Crystal, Space group, Theory, Correction by diffusion Monte Carlo to the cohesive energy [eV per atom]
Sc2Te3, R-3c, "diffusion Monte Carlo on cohesion (with LDA's fixed nodes, against r²SCAN)", -0.06
Ba3P2S8, P-3m1, "diffusion Monte Carlo on cohesion (with LDA's fixed nodes, against r²SCAN)", -0.10
AlC3NSi3, P3m1, "diffusion Monte Carlo on cohesion (with LDA's fixed nodes, against r²SCAN)", 0.07
Be2Mg2N2O, R-3m, "diffusion Monte Carlo on cohesion (with LDA's fixed nodes, against r²SCAN)", -0.15